{"formula": "CuIrGa₂", "sg": "Fm-3m, no. 225", "xc": "PBEsol", "unit cell volume (Z = 4) [Å³]": 217.8}
{"formula": "Ga₂Se₃S₂", "sg": "Cm, no. 8", "xc": "r2SCAN", "unit cell volume [Å³]": 334.4, "number of atoms in the cell": 14}
{"formula": "AlB₂PAs₂", "sg": "Imm2, no. 44", "xc": "PET-OMat-S (machine-learned potential)", "unit cell volume (12 atoms) [Å³]": 192.7}
{"formula": "MoRhPd", "sg": "I4mm, no. 107", "xc": "r2SCAN", "unit cell volume (Z = 2) [Å³]": 87.84}
{"formula": "PuGeF6", "sg": "R-3m", "xc": "r2SCAN+U", "unit cell volume (hexagonal axes) [Å³]": 502.6, "number of formula units Z": 3}
{"formula": "ZnLi₂SiS₄", "sg": "Pmn2₁, no. 31", "xc": "PBEsol", "unit cell volume (Z = 2) [Å³]": 303.7}
{"formula": "Sc₄RuAu₂Ga", "sg": "R-3m, no. 166", "xc": "MACE-MPA-0 (machine-learned potential)", "unit cell volume (hexagonal axes, 24 atoms) [Å³]": 449.6, "volume per atom [Å³]": 18.73}
{"formula": "PbZr₂O₆", "sg": "Pbca, no. 61", "xc": "r2SCAN", "unit cell volume (72 atoms) [Å³]": 883.4}